DFT results

Calculations on gamma-CuMoO4 (P-1) with r2SCAN yield a vibrational entropy (50 K) of 9.0 J/(mol K), a vibrational entropy (100 K) of 33.0 J/(mol K), a vibrational entropy (200 K) of 82.2 J/(mol K), a vibrational entropy (298 K) of 123.6 J/(mol K), a vibrational entropy (600 K) of 211.8 J/(mol K) and a vibrational entropy (1000 K) of 283.8 J/(mol K).

Calculations on BaCo2O8P2 (R-3, rhombohedral) with r²SCAN+U yield a vibrational entropy (50 K) of 17 J/(mol K), a vibrational entropy (100 K) of 62 J/(mol K), a vibrational entropy (200 K) of 156 J/(mol K), a vibrational entropy (298 K) of 237 J/(mol K), a vibrational entropy (600 K) of 416 J/(mol K) and a vibrational entropy (1000 K) of 568 J/(mol K).

Calculations on Cd2SSe (P3m1, trigonal) with r²SCAN+rVV10 yield a vibrational entropy (50 K) of 30.8 J/(mol K), a vibrational entropy (100 K) of 67.6 J/(mol K), a vibrational entropy (200 K) of 122.8 J/(mol K), a vibrational entropy (298 K) of 159.2 J/(mol K), a vibrational entropy (600 K) of 226.8 J/(mol K) and a vibrational entropy (1000 K) of 277.6 J/(mol K).

With r2SCAN, we obtain for alpha-AgF2 (Pbca) a vibrational entropy (50 K) of 10.5 J/(mol K), a vibrational entropy (100 K) of 30.9 J/(mol K), a vibrational entropy (200 K) of 65.4 J/(mol K), a vibrational entropy (298 K) of 90.9 J/(mol K), a vibrational entropy (600 K) of 140.1 J/(mol K) and a vibrational entropy (1000 K) of 177.6 J/(mol K).

With r²SCAN+U, we obtain for CoF6FrNi (Imma, orthorhombic) a vibrational entropy (50 K) of 38.7 J/(mol K), a vibrational entropy (100 K) of 91.8 J/(mol K), a vibrational entropy (200 K) of 187.2 J/(mol K), a vibrational entropy (298 K) of 259.2 J/(mol K), a vibrational entropy (600 K) of 404.1 J/(mol K) and a vibrational entropy (1000 K) of 515.7 J/(mol K).

Calculations on CaCu2O4 (I41/a, tetragonal) with r2SCAN yield a vibrational entropy (50 K) of 4.9 J/(mol K), a vibrational entropy (100 K) of 24.5 J/(mol K), a vibrational entropy (200 K) of 75.6 J/(mol K), a vibrational entropy (298 K) of 122.5 J/(mol K), a vibrational entropy (600 K) of 226.1 J/(mol K) and a vibrational entropy (1000 K) of 310.8 J/(mol K).

Calculations on Co5NiO12 (P-1, triclinic) with r²SCAN+U+rVV10 yield a vibrational entropy (50 K) of 11 J/(mol K), a vibrational entropy (100 K) of 40 J/(mol K), a vibrational entropy (200 K) of 130 J/(mol K), a vibrational entropy (298 K) of 230 J/(mol K), a vibrational entropy (600 K) of 481 J/(mol K) and a vibrational entropy (1000 K) of 693 J/(mol K).

Calculations on Ni(VO)2(PO4)2·4H2O (I4/m, tetragonal) with r²SCAN+U yield a vibrational entropy (50 K) of 22 J/(mol K), a vibrational entropy (100 K) of 81 J/(mol K), a vibrational entropy (200 K) of 227 J/(mol K), a vibrational entropy (298 K) of 359 J/(mol K), a vibrational entropy (600 K) of 670 J/(mol K) and a vibrational entropy (1000 K) of 948 J/(mol K).

Calculations on OSr (P63/mmc, hexagonal) with r2SCAN yield a vibrational entropy (50 K) of 3.4 J/(mol K), a vibrational entropy (100 K) of 14.6 J/(mol K), a vibrational entropy (200 K) of 37.2 J/(mol K), a vibrational entropy (298 K) of 54.0 J/(mol K), a vibrational entropy (600 K) of 87.0 J/(mol K) and a vibrational entropy (1000 K) of 112.0 J/(mol K). In the lab, OSr (Fm-3m) shows a standard entropy of 54.4 J/(mol K) (298 K).

With r²SCAN+rVV10, we obtain for OSr2Te (P4/nmm, tetragonal) a vibrational entropy (50 K) of 20.8 J/(mol K), a vibrational entropy (100 K) of 56.8 J/(mol K), a vibrational entropy (200 K) of 110.0 J/(mol K), a vibrational entropy (298 K) of 145.6 J/(mol K), a vibrational entropy (600 K) of 212.8 J/(mol K) and a vibrational entropy (1000 K) of 263.2 J/(mol K).

With r2SCAN, we obtain for F2Gd2OSe (P63/m, hexagonal) a vibrational entropy (50 K) of 13.8 J/(mol K), a vibrational entropy (100 K) of 49.8 J/(mol K), a vibrational entropy (200 K) of 117.0 J/(mol K), a vibrational entropy (298 K) of 166.8 J/(mol K), a vibrational entropy (600 K) of 265.2 J/(mol K) and a vibrational entropy (1000 K) of 339.6 J/(mol K).

With r2SCAN, we obtain for Cu2NpS4Tl2 (C2/m, monoclinic) a vibrational entropy (50 K) of 77.4 J/(mol K), a vibrational entropy (100 K) of 163.8 J/(mol K), a vibrational entropy (200 K) of 288.9 J/(mol K), a vibrational entropy (298 K) of 371.7 J/(mol K), a vibrational entropy (600 K) of 523.8 J/(mol K) and a vibrational entropy (1000 K) of 638.1 J/(mol K).